DFT results

Q: What does r2SCAN give for tetragonal AuPt4ScGe in P4/mmm?
A: The total spin moment is 0.00 μB/formula unit.

Q: What does PBE give for trigonal TiNi2Te2 in P-3m1?
A: The total spin moment is 0.00 μB/formula unit.

Task: estimate the r2SCAN result for orthorhombic Pt3Ni2Ti4 in Cmmm (remark: the magnetic order is undecided).
Answer: total spin moment 1.24 μB/formula unit

Q: What does MS-PBEl give for tetragonal Cd5Cu4Mn in P4/mmm (remark: another spin order may be lower)?
A: The total spin moment is 3.99 μB/formula unit.

Task: estimate the r2SCAN+rVV10 result for Fe2CrCSn in P4/mmm (remark: another spin order may be lower).
Answer: total spin moment 6.50 μB/formula unit

Task: estimate the HSE06 result for Mn2CaO4 marokite (remark: in its own antiferromagnetic order).
Answer: total spin moment 0.00 μB/formula unit

Task: estimate the r2SCAN+rVV10 result for I2O3 in Cmcm.
Answer: total spin moment 0.00 μB/formula unit

Q: What does r2SCAN give for trigonal MnCoAgF6 in P321 (remark: another spin order may be lower)?
A: The total spin moment is 7.00 μB/formula unit.

Q: What does r2SCAN+rVV10 give for monoclinic Y2BrCl5 in P2_1/m?
A: The total spin moment is 0.00 μB/formula unit.

Q: What does PBE give for orthorhombic OsYB2 in Pnma?
A: The total spin moment is 0.00 μB/formula unit.

Q: What does PBEsol give for tetragonal Pd6CoCr in P4/mmm (remark: not the ground state)?
A: The total spin moment is 5.91 μB/formula unit.

Task: estimate the r2SCAN+rVV10 result for tetragonal KF3 in I4/mcm.
Answer: total spin moment 0.00 μB/formula unit

Q: What does r2SCAN give for monoclinic Ga4Sc2Ba6O15 in Cc?
A: The total spin moment is 0.00 μB/formula unit.

Task: estimate the r2SCAN result for orthorhombic AgBa2F8 in Immm.
Answer: total spin moment 0.00 μB/formula unit

Task: estimate the r2SCAN+rVV10 result for KCaF3 in R3c.
Answer: total spin moment 0.00 μB/formula unit

Q: What does r2SCAN give for tetragonal RhFe4Ti5 in P4/mmm (remark: doubtful; another spin order may be lower)?
A: The total spin moment is 1.60 μB/formula unit.

Task: estimate the r2SCAN result for triclinic RbCs2As7 in P1.
Answer: total spin moment 0.00 μB/formula unit

Q: What does r2SCAN give for trigonal MnSi35C36 in P3m1 (remark: the magnetic order is undecided)?
A: The total spin moment is 3.00 μB/formula unit.

Q: What does r2SCAN give for tetragonal TiRuBi2O6 in P4/mmm (remark: another spin order may be lower)?
A: The total spin moment is 0.53 μB/formula unit.

Q: What does PBE+D3(BJ) give for VWSe4 in P-6m2?
A: The total spin moment is 0.87 μB/formula unit.

Task: estimate the PBEsol+SOC result for LiMn2IO6 in R3 (remark: another spin order may be lower).
Answer: total spin moment 2.00 μB/formula unit

Q: What does rMS-RPBEl give for RhCo2Cu2Al in Imm2 (remark: another spin order may be lower)?
A: The total spin moment is 3.77 μB/formula unit.

Task: estimate the r2SCAN+U result for triclinic Ca6MnScB6O18 in P-1 (remark: the magnetic order is undecided).
Answer: total spin moment 4.00 μB/formula unit

Q: What does LDA give for rhombohedral AlInCo4Mn2 in R-3m (remark: another spin order may be lower)?
A: The total spin moment is 8.26 μB/formula unit.

Q: What does r2SCAN+rVV10 give for hexagonal TiBaO3 in P6_3/mmc?
A: The total spin moment is 0.00 μB/formula unit.

Task: estimate the r2SCAN result for BiCrSnO5 in C2/m.
Answer: total spin moment 0.01 μB/formula unit

Q: What does r2SCAN give for orthorhombic Nb3KO6 in Immm?
A: The total spin moment is 0.00 μB/formula unit.

Task: estimate the PBE result for monoclinic GdO2H2Cl in P2_1/m.
Answer: total spin moment 0.00 μB/formula unit

Task: estimate the HSE06 result for AgCdGaSe3 in Cm.
Answer: total spin moment 0.00 μB/formula unit

Q: What does r2SCAN give for rhombohedral CrInO3 in R3c?
A: The total spin moment is 0.00 μB/formula unit.

Q: What does r2SCAN give for Al3TaW3N8 in Cmcm?
A: The total spin moment is 0.00 μB/formula unit.

Q: What does r2SCAN+U give for MgMnV(PO4)2F2 in P-1?
A: The total spin moment is 0.00 μB/formula unit.